[vdW-DF-cx] Ca2MgO3 [Immm], at 4.5 GPa: V/N = 12 A^3/atom
[r²SCAN] CuCaN [P4_2/mmc], self-trapped hole (STH) (remark: no self-trapped carrier was found): E_ST = 0.00 eV
[HSE06] CaGa2O7B2 [R32]: ε_inf = 2.49, refractive index n = 1.58, birefringence = 0.044, reflectance R (hν < E_g) = 0.050, electronic polarizability volume = 13.1 Å³ per formula unit
[r²SCAN with HSE06 band edges] CaC2O4 [Pmna], point defect Cl_O, site 4h at 0 0.47 0.18, in the growth that favours it most: E_form (E_F at midgap) = 1.99 eV